According to PET-OMat-S (machine-learned potential), Br6 Ge1 Sb1 Tl1 in #149 has a volume of the conventional unit cell (9 atoms) of 342.8 Å³ and a volume per atom of 38.09 Å³.

According to r²SCAN, Cu1 O2 Sc1 in #166 has a unit cell volume (hexagonal axes) of 129.9 Å³, a number of formula units Z of 3 and a volume per atom of 10.82 Å³.

At the HSE level, As1 Ga2 O7 P1 Sr1 in #146 shows a cell volume (hexagonal axes, 36 atoms) of 576.9 Å³.

According to HSE, Br1 Cl2 I3 In2 Mg2 in #69 has a conventional cell volume of 1282 Å³ and a number of formula units Z of 4.

At the GGA-PBEsol level, CdInGaO4 in R3m shows a cell volume (hexagonal axes) of 267.2 Å³, a number of atoms in the cell of 21 and a volume per atom of 12.72 Å³.

At the r²SCAN level, Fe3 Si1 W2 in #194 shows a cell volume V of 151.7 Å³, a number of atoms in the cell of 12 and a volume per atom of 12.64 Å³.

At the PET-OMat-S (machine-learned potential) level, Co4 Pd1 in #71 shows a unit cell volume (10 atoms) of 118.6 Å³.

At the CHGNet 0.3.0 (machine-learned potential) level, Ru in #225 shows a unit-cell volume of 55.88 Å³ and a number of atoms in the cell of 4.

At the rSCAN level, rock salt WN shows a unit-cell volume (8 atoms) of 80.91 Å³ and a volume per atom of 10.11 Å³.

At the PET-OMAD-S (machine-learned potential) level, AgInSe2 in R-3m shows a cell volume V (hexagonal axes) of 260.0 Å³, a number of formula units Z of 3 and a volume per atom of 21.66 Å³.

At the r²SCAN+rVV10 level, Cs2 F6 Ti1 in #164 shows a unit cell volume of 159.8 Å³ and a number of formula units Z of 1.

According to PET-OMAD-S (machine-learned potential), Rh10SnPb in C2/m has a unit-cell volume (Z = 2) of 351.0 Å³ and a volume per atom of 14.63 Å³.

At the GGA-PBEsol level, Co1 Fe5 Mn2 in #44 shows a unit cell volume of 158.9 Å³ and a number of formula units Z of 2.

According to r²SCAN, Cs3BaF5 in R3m has a unit cell volume (hexagonal axes, Z = 3) of 685.3 Å³ and a volume per atom of 25.38 Å³.

According to GGA-PBE, brannerite-type MgV2O6 (remark: it relaxed far from the starting structure) has a unit cell volume (Z = 2) of 247.5 Å³.

At the rVV10 level, Hf1 Mo1 O8 W1 in #156 (remark: doubtful: it relaxed to a cell whose proportions differ from the given one's by over 8%) shows a volume of the unit cell of 176.0 Å³ and a number of atoms in the cell of 11.

According to r²SCAN, Li2PbTeO6 in R3 has a unit cell volume (hexagonal axes) of 327.3 Å³ and a number of formula units Z of 3.

According to r²SCAN, CaTi3S6 in P-31m has a cell volume of 211.3 Å³ and a number of atoms in the cell of 10.

According to r²SCAN, C1 N1 Nb2 in #160 has a volume of the unit cell (hexagonal axes) of 133.4 Å³ and a number of formula units Z of 3.

At the r²SCAN level, Tl2CeO3 in C2/m shows a cell volume V (Z = 4) of 448.1 Å³ and a volume per atom of 18.67 Å³.

According to optB88-vdW, Ga2 N1 P1 in #187 has a volume of the conventional unit cell of 82.99 Å³ and a number of atoms in the cell of 4.

According to rVV10, In1 O1 in #139 has a unit-cell volume of 152.7 Å³ and a number of formula units Z of 4.

According to GGA-PBEsol, Al4 As4 In1 Sb1 in #44 has a conventional cell volume of 500.7 Å³, a number of formula units Z of 2 and a volume per atom of 25.03 Å³.

At the r²SCAN level, S1 Se1 Zr4 in #12 shows a unit cell volume of 508.8 Å³ and a number of formula units Z of 4.

At the SevenNet-0 (machine-learned potential) level, SrNiCuSi in R3m shows a volume of the unit cell (hexagonal axes, 12 atoms) of 229.4 Å³.

At the HSE06+D3 level, Ga1 In2 S3 Si1 in #164 shows a unit cell volume of 325.2 Å³ and a number of formula units Z of 2.

At the EAM (force field) level, Al2 Ni3 Pd1 Zr2 in #156 shows a unit cell volume of 129.6 Å³ and a number of formula units Z of 1.

According to r²SCAN, In1 Sn1 Y2 in #11 has a conventional cell volume (8 atoms) of 223.2 Å³ and a volume per atom of 27.90 Å³.

At the rSCAN level, Ta3Rh in Fm-3m shows a volume of the unit cell of 267.6 Å³, a number of formula units Z of 4 and a volume per atom of 16.73 Å³.

According to LDA, AgBS2 in C2/m has a conventional cell volume of 270.5 Å³ and a number of formula units Z of 4.

According to PET-OMat-S (machine-learned potential), Bi1 O6 Ti2 Y1 in #107 has a volume of the unit cell of 312.6 Å³ and a number of formula units Z of 2.

At the MACE-MPA-0 (machine-learned potential) level, Al2 Cu2 Ti3 in #107 shows a unit cell volume of 208.2 Å³ and a number of formula units Z of 2.